Computed values

With r2SCAN, we obtain for Ta2CN in P4/mmm a colour CIELAB (L*) of 94, a colour CIELAB (a*) of -3, a colour CIELAB (b*) of 11 and a colour CIELAB (C*) of 11.
Calculations on CsRbTiF6 in P312 with r2SCAN shifted to the HSE06 gap yield a refractive index at 589 nm (across c) of 1.44 and a refractive index at 589 nm (along c) of 1.43.
Calculations on Al$_4$IrRhSc$_2$ in Amm2 with r2SCAN yield a field gradient Vzz (Rh) of -3.39 ×10²¹ V/m² and a field gradient's asymmetry (Rh) of 0.88.
Calculations on Br$_7$Cs$_4$U in C2/m with r2SCAN+U yield an electron density of states mass of 2.6 m_e, an effective density of conduction states at 300 K of 1.1e+20 per cm³, a distance to the next conduction band of its spin of 0.00 eV, a distance to the conduction bottom of the other spin of 0.60 eV, a hole mass of 31 m_e and a hole density of states mass of 17 m_e.
Calculations on a 2D slab of FInSe in C2/m (2 layers) with HSE06+D3 yield a calculated smallest direct gap of 2.600 eV.
With r2SCAN+U, we obtain for Ge$_4$Mn$_2$O$_{12}$Zr in P4/nbm (at 600 K) a frequency below which heat is carried (50%) of 57 cm-1 and a frequency below which heat is carried (90%) of 267 cm-1.
Calculations on YAlTe3 in Ama2 with r2SCAN+rVV10 and r2SCAN yield a strongest infrared line of 336 cm-1, a strongest infrared line's intensity of 340 km/mol, a total infrared intensity of 1376 km/mol and a highest polar longitudinal frequency of 357 cm-1.
Calculations on the (114) surface of YPd5Al2 in I4/mmm with r2SCAN yield a surface energy of 1.6 J/m².